| Crystal | Space group | Functional | Result |
|---|---|---|---|
| Cs3RbAu2As2 | Pm | r²SCAN+rVV10 | unit cell volume (8 atoms) 277.0 Å³; volume per atom 34.63 Å³ |
| PdTeSe | P2$_1$/c | PBE | volume of the unit cell (12 atoms) 277.0 Å³ |
| strontium thorate | Pnma | r2SCAN | unit-cell volume (20 atoms) 339.4 Å³; volume per atom 16.97 Å³ |
| Rb$_2$Cu$_2$OSe | Amm2 | r2SCAN | volume of the conventional unit cell (Z = 2) 341.5 Å³ |
| Pd$_6$PTe$_2$ | I4mm | r2SCAN | cell volume (18 atoms) 329.3 Å³; volume per atom 18.29 Å³ |
| Li$_6$AsO$_5$Cl | F-43m | SevenNet-l3i5 (machine-learned potential) | volume of the conventional unit cell (52 atoms) 619.9 Å³; volume per atom 11.92 Å³ |
| Zn$_2$MnP$_2$O$_9$ | I4cm | PBE+U | volume of the unit cell (Z = 4) 757.7 Å³ |
| Hf$_2$Pb | I4/mcm | MS-B86bl | unit cell volume 273.8 Å³; number of atoms in the cell 12; volume per atom 22.82 Å³ |
| Mo$_2$Sb$_3$P$_2$ | P4/mmm | r²SCAN+rVV10 | cell volume V 139.7 Å³; number of atoms in the cell 7 |
| ScIr$_2$In | P4/mmm | PET-OMat-S (machine-learned potential) | cell volume V (4 atoms) 67.47 Å³ |
| C10H10Br6IN2P | C2/m | HSE06+D3(BJ) | volume of the unit cell 946.5 Å³; number of formula units Z 2 |
| AlB2-type zirconium boride | - | r2SCAN | cell volume V 30.85 Å³; number of atoms in the cell 3 |